Ru5Ir4 in I4/mmm was studied in r2SCAN, where its cell volume equals 248.7 Å³, its number of atoms in the cell equals 18 and its volume per atom equals 13.82 Å³. Within PET-OMat-S (machine-learned potential), Ir12Sn3Ge in P-42m is found to have a cell volume of 250.9 Å³ and a number of formula units Z of 1. Within r2SCAN+D3(BJ), GeAs2 in Pbam is found to have a cell volume (24 atoms) of 571.5 Å³ and a volume per atom of 23.81 Å³. Within HSEsol, BaAg2Se2 in I4/mmm is found to have a cell volume (Z = 2) of 240.5 Å³ and a volume per atom of 24.05 Å³.